DFT results

DFT (PBE) run on InGaBi2 in R-3m, No. 166 finished: unit cell volume (hexagonal axes, 12 atoms) = 349.4 Å³
HSE06+D3 run on AlGeSe in P-3m1, No. 164 finished: conventional cell volume = 139.7 Å³, number of formula units Z = 2
RPBE run on W2N in P-3m1, No. 164 finished: conventional cell volume = 37.64 Å³, number of atoms in the cell = 3
optB86b-vdW run on Sb2TeS2 in R3m finished: conventional cell volume (hexagonal axes) = 401.4 Å³, number of atoms in the cell = 15, volume per atom = 26.76 Å³